DFT results

formula, space group, theory, remark, magnetic moment [μB/formula unit]
MnNaP, "P4/nmm, no. 129", PBE, other calculations of this phase find no net moment, 1.39
IrAg, "P4/mmm, no. 123", r2SCAN, doubtful; another spin order may be lower, 0.96
Bi2Cd2Rb, "I4/mmm, no. 139", r²SCAN+rVV10, -, 0.00
BeZn3Se4, "P-43m, no. 215", r²SCAN+rVV10, -, 0.00
Co2MoGe3, "Pmc2_1, no. 26", r2SCAN, -, 0.00
Cr2AgTe4, "Fd-3m, no. 227", r2SCAN, -, 5.63
Mg2Zn2N2IBr, Pbca, r²SCAN+rVV10, -, 0.00
MgCrIn4Se8, R3m, HSE12s, another spin order may be lower, 3.78